First-principles data

DFT (r2SCAN) gives LaPt2Zn2 in I4/mmm a states at Fermi level with spin-orbit coupling of 0.41 per eV per atom and a cohesive energy with spin-orbit coupling of 4.29 eV/atom.
DFT (r2SCAN) gives Sc2HfZn3 in P4/mmm a states at Fermi level with spin-orbit coupling of 0.66 per eV per atom and a cohesive energy with spin-orbit coupling of 3.42 eV/atom.
DFT (r2SCAN) predicts that ReRh₂Pt₂ in #139 has a states at Fermi level with spin-orbit coupling of 0.94 per eV per atom.
DFT (r2SCAN) predicts that Ti3Sn in Cmcm has a states at Fermi level with spin-orbit coupling of 0.72 per eV per atom.
r2SCAN+rVV10 gives Cu2TeBr in P4mm a states at Fermi level with spin-orbit coupling of 0.28 per eV per atom.
DFT (r2SCAN) predicts that Ni₂PtCu₅ in #139 has a states at Fermi level with spin-orbit coupling of 0.53 per eV per atom and a cohesive energy with spin-orbit coupling of 4.24 eV/atom.
DFT (r2SCAN) gives Y₄Cu₂AuZn in #166 a states at Fermi level with spin-orbit coupling of 0.58 per eV per atom.
DFT (r2SCAN) predicts that Mg₅InSn₂ in #71 has a states at Fermi level with spin-orbit coupling of 0.34 per eV per atom.
DFT (r2SCAN) gives MgAu₅Sb in #123 a states at Fermi level with spin-orbit coupling of 0.39 per eV per atom.
DFT (r2SCAN) gives MnPd₃Pt₄ in #139 a states at Fermi level with spin-orbit coupling of 0.99 per eV per atom.
r2SCAN+rVV10 gives Y₈Sn₃AsTe₄ in #166 a states at Fermi level with spin-orbit coupling of 0.21 per eV per atom.
r2SCAN+rVV10 predicts that Eu(OH)₂I in #11 has a states at Fermi level with spin-orbit coupling of 0.73 per eV per atom.
DFT (r2SCAN) gives MgRu₂Sn in #225 a states at Fermi level with spin-orbit coupling of 0.86 per eV per atom.
DFT (r2SCAN) gives Pt₂CuAu in #12 a states at Fermi level with spin-orbit coupling of 0.45 per eV per atom.
DFT (r2SCAN) gives Hf₃NbC₄ in #65 a states at Fermi level with spin-orbit coupling of 0.19 per eV per atom and a cohesive energy with spin-orbit coupling of 7.85 eV/atom.
DFT (r2SCAN) predicts that Sc₂HfAl in #123 has a states at Fermi level with spin-orbit coupling of 0.97 per eV per atom and a cohesive energy with spin-orbit coupling of 4.61 eV/atom.